First-principles data

## tetradymite-type Sb2SeTe2, pressurized to 1 GPa
rVV10 results
lowest optical-branch frequency at the BZ center (negative for an imaginary mode): 45.40 cm-1

## MgZn2Te3 (space group Imm2)
PET-OMAD-S+D3(BJ) (machine-learned potential) results
lowest optical-branch frequency at the BZ center (negative for an imaginary mode): 46.42 cm-1

## ZrTiVSi6 (space group #8)
PBEsol results
lowest optical-branch frequency at the BZ center (negative for an imaginary mode): 100.5 cm-1

## CsBrF2 (space group #166), (0001) plane strained biaxially by -0.75%
r2SCAN results
lowest optical-branch frequency at the BZ center (negative for an imaginary mode): 76.31 cm-1
average high-frequency dielectric constant: 2.608
static refractive index n(0) averaged over directions: 1.615
refractive index difference ne − no: 0.224

## Ca4P2ClBr (space group #10), keeping the Sr4P2ClBr lattice
GAM results
lowest optical-branch frequency at the BZ center (negative for an imaginary mode): -55.51 cm-1
average high-frequency dielectric constant: 4.749
static refractive index n(0) averaged over directions: 2.179

## Ba3In2Bi4 (space group C2/m)
PBEsol results
lowest optical-branch frequency at the BZ center (negative for an imaginary mode): 20.96 cm-1

## SrMgSb (space group I4/mmm), at 4 GPa
SevenNet-0+D3(BJ) (machine-learned potential) results
lowest optical-branch frequency at the BZ center (negative for an imaginary mode): 46.50 cm-1

## Mg2Rh3In (space group Cmmm), -1.5% uniaxial strain along [100]
HSE06 results
lowest optical-branch frequency at the BZ center (negative for an imaginary mode): 94.15 cm-1